GaAl5SbAs5 in P3m1 (-1.5% biaxial strain in the (0001) plane) was studied in DFT-PBEsol (remark: without LO-TO splitting), where its highest optical phonon frequency at Γ equals 388 cm-1.

InSiP in R3m was studied in PET-OMat-S (machine-learned potential) (remark: without LO-TO splitting), where its highest optical phonon frequency at Γ equals 451 cm-1.